Computed values

r²SCAN gives Ba1 O6 Sr2 W1 (space group C2/m) a hole effective mass mh* harmonically averaged over directions of 3.195 m_0 and a maximum phonon frequency at Γ (simulation cell) of 792.6 1/cm.
r²SCAN gives Al1 H3 Na1 (space group Imm2) a formation energy relative to the convex hull of 55 meV/atom, a cohesion energy of 2.50 eV/atom and a D_calc of 1.22 g/cm3.
r²SCAN gives Nb1 O6 Ru2 (space group Pmmn) a bulk modulus B0 of 234 GPa.
r2SCAN+U+rVV10 gives Bi1 Co1 Ga1 O6 (space group P6322) an atomic volume of 10.7 Å3/atom.
r²SCAN predicts that Pt2 Sb1 (space group C2/m) has a spectral reflectance R(λ) at 450 nm of 57 %, a spectral reflectance R(λ) at 550 nm of 60 %, a spectral reflectance R(λ) at 633 nm of 62 % and a spectral reflectance R(λ) at 650 nm of 63 %.
r²SCAN gives C15b ZrNi5 an atomic volume of 12.2 Å3/atom.
r2SCAN + SOC predicts that holes in Li10B14O25Cl2 (space group F23) (remark: The holes are so heavy that they may hop rather than move in bands, which the calculation assumes) has a thermopower at 600 K for a doping level of 1e+18 cm⁻³ of 868 μV K⁻¹, a thermopower at 600 K for a doping level of 1e+19 cm⁻³ of 670 μV K⁻¹, a thermopower at 600 K for a doping level of 1e+20 cm⁻³ of 471 μV K⁻¹ and a thermopower at 600 K for a doping level of 1e+21 cm⁻³ of 272 μV K⁻¹.
LDA predicts that Cu5 Ge1 (space group Cmmm) has a density of electronic states g(E) within roughly 0.2 eV on either side of the Fermi level of 0.307 states/eV per atom.
r²SCAN gives N1 Si3 Zr5(11-22) (space group P63/mcm) (top layer Si, then 2 Zr) a work function Φ of 3.52 eV.
r²SCAN gives Ag1 Cr1 Hf1 S4 (space group Imma) a B/G of 2.91, a longitudinal sound velocity vL of 4.68 km s⁻¹, a S-wave velocity VS of 2.27 km s⁻¹, an average sound velocity of 2.55 km s⁻¹, a characteristic Debye temperature Θ of 278 K and a minimum lattice contribution to the thermal conductivity of 0.69 W/mK.
r²SCAN gives Al9 Ca2 La1 (space group R-3m) a ρλ figure of merit along the worst transport axis of 20.7 ×10⁻¹⁶ Ω m².
r2SCAN+U gives Ca1 Mn2 O6 Sn1 (space group R3) (T = 300 K) a cutoff frequency for 50% of the phonon heat transport of 68 1/cm and a cutoff frequency for 90% of the phonon heat transport of 164 1/cm.
r²SCAN predicts that Al1 Ca2 Ir2 (space group Immm) has a real part of the dielectric constant at a wavelength of 633 nm of -0.17 and an imaginary relative permittivity (2nk) at 633 nm of 15.
r²SCAN predicts that Ge3 Ir4 La2 Li1 (space group P-4m2) has a magnitude of CQ(La) of 35.6 MHz and a max. NQR freq. (La) of 7.56 MHz.
r²SCAN predicts that As1 O6 Sb1 Sr1 (space group P312) (T = 300 K) has an upper cut-off frequency enclosing 50% of the integrated spectral thermal conductivity κ(ω) for 100 nm grains of 90 1/cm and an upper cut-off frequency enclosing 90% of the integrated spectral thermal conductivity κ(ω) for 100 nm grains of 287 1/cm.
MACE-MPA-0 (machine-learned potential) predicts that L12 Pt3Sn (space group Pm-3m) (+1% equibiaxial strain in (111)) has a frequency of the lowest Γ-point optical mode (negative values denote imaginary frequencies) of 76.10 1/cm.
r2SCAN+rVV10 shifted to the HSE06 gap gives I2 S1 Yb2 (space group R-3m) a long-wavelength refractive index of 2.65, a high-frequency dielectric constant of 7.01, a 589 nm refractive index of 2.74, a static electronic birefringence of 0.471, a birefringence at a wavelength of 589 nm of 0.117 and an optical absorption edge at 1 μm⁻¹ (direct transitions only) of 1.92 eV.
r2SCAN+rVV10 gives La2FeC (space group Immm) a relative change in magnetic moment per unit volumetric strain, (dM/M)/(dV/V) of 0.47 and a K of 39.6 GPa.
r2SCAN+rVV10 predicts that a marcasite-type CuSe2 (101)/orthorhombic MgTe2O5 (110) stack (remark: this method failed a lab check: work of separation) has an ideal work of separation of 0.374 J/m2.
r2SCAN with hybrid band edges gives an a-Sm0.8Zr0.2O1.16N0.29/4H-SiC gate stack (remark: a learned potential made the glass; 4f levels left out) a valence-band edge of 4H-SiC above that of Sm0.8Zr0.2O1.16N0.29 of 0.906 eV.
r2SCAN+U gives B2 Ba2 Fe1 O6 (space group P-1) an antiferromagnetic-to-paramagnetic transition temperature of 11 K, a mean-field transition temperature TMF of 22 K, a paramagnetic Curie temperature θp of -25 K, a magnon energy bandwidth of 3.0 meV, a largest spin-wave velocity of 2.1 km s⁻¹ and a lowest spin-wave speed c_min of 0.54 km s⁻¹.
r²SCAN gives LaMgAuIn (space group F-43m) a La 5d partial density of states at the Fermi level per eV per La atom of 0.50, a La 4f partial density of states at the Fermi level per eV per La atom of 0.099, an Au 5d partial density of states at the Fermi level per eV per Au atom of 0.076, an In 5s partial density of states at the Fermi level per eV per In atom of 0.027 and an In 5p partial density of states at the Fermi level per eV per In atom of 0.51.
EAM (force field) predicts that L21 TaCo2Al (-0.75% equibiaxial strain in (001)) has a frequency of the lowest Γ-point optical mode (negative values denote imaginary frequencies) of 179.2 1/cm.
r2SCAN+rVV10 predicts that KNbOCl4 (space group C2) has a closest Nb–O contact distance of 1.76 Å, a closest Nb–Cl contact distance of 2.39 Å and a closest K–Cl contact distance of 3.16 Å.
r2SCAN+D3(BJ) predicts that a freestanding sheet of Ga1 Ni3 Te2 (space group P63/mmc) (2 layers thick) has a cleaving energy of 0.56 J/m2.
r2SCAN+rVV10 predicts that a tetragonal MgF2 (101)/tetragonal MoO2 (100) stack (remark: this method missed its lab check) has a film electronic permittivity (out-of-plane) of 1.98.
HSE06 gives AgCoSeS (space group Cm) an atomic volume of 18.6 Å3/atom.
r²SCAN gives C3 Ga1 In1 Ti4 Zr1 (space group R3m) a formation energy per atom of -0.85 eV/atom.
r²SCAN gives Ba1 Ga3 Pt1 (space group Cmcm) a Ba 5p orbital occupancy per atom of 5.9, a DOS-weighted average of E − EF over occupied Ba 5p states of -13.16 eV, a Pt 5d orbital occupancy per atom of 9.1, a DOS-weighted average of E − EF over occupied Pt 5d states of -3.27 eV, a Ga 4s orbital occupancy per atom of 1.2 and a DOS-weighted average of E − EF over occupied Ga 4s states of -6.05 eV.
r²SCAN predicts that lawsonite (CaAl2Si2O7(OH)2·H2O) (space group Cmcm) has a theoretical Eg^dir of 6.08 eV.
r²SCAN gives the Si_{Sc}-V_{Sc} complex in cubic Sc2O3 (space group Ia-3) a binding energy of the complex (Si_{Sc}• + V_{Sc}′′′ ⇌ (Si_{Sc}–V_{Sc})′′, energy cost of separating the pair) of 1.00 eV and a binding energy of the complex (Si_{Sc}′ + V_{Sc}′′′ ⇌ (Si_{Sc}–V_{Sc})′′′′, energy cost of separating the pair) of -0.07 eV.
HSE06 gives orthorhombic CsO4I (space group Pnma) a theoretical minimum direct energy gap of 4.822 eV.